First-principles data

We ran r2SCAN+U on orthorhombic K2Zn4Mn2Si4O15 (space group Imm2) and found that its switching barrier upper bound is 272 meV/atom, its polar well depth upper bound is 109 meV/atom and its non-polar reference's energy above the crystal is 242 meV/atom. When LuY3O6 (space group C2) is calculated with DFT-r2SCAN, the switching barrier upper bound is 176 meV/atom, the polar well depth upper bound is 160 meV/atom and the non-polar reference's energy above the crystal is 160 meV/atom. We ran DFT-r2SCAN on hexagonal BaLa4Si3O13 (space group P63) and found that its switching barrier upper bound is 111 meV/atom, its polar well depth upper bound is 111 meV/atom and its non-polar reference's energy above the crystal is 111 meV/atom. When TeOF2 (space group P21) is calculated with DFT-r2SCAN, the switching barrier upper bound is 52.5 meV/atom, the polar well depth upper bound is 17.3 meV/atom, the ideal switching field upper bound is 129 MV/cm and the non-polar reference's energy above the crystal is 52.5 meV/atom. We ran DFT-r2SCAN on monoclinic calcium samarium oxyborate (Ca4SmO(BO3)3) (space group Cm) (remark: 4f levels left out) and found that its switching barrier upper bound is 168 meV/atom, its polar well depth upper bound is 151 meV/atom, its ideal switching field upper bound is 182 MV/cm and its non-polar reference's energy above the crystal is 151 meV/atom. When orthorhombic Ca2BiNbO6 (space group Cmc21) is calculated with DFT-r2SCAN, the switching barrier upper bound is 281 meV/atom, the polar well depth upper bound is 186 meV/atom, the ideal switching field upper bound is 123 MV/cm and the non-polar reference's energy above the crystal is 281 meV/atom.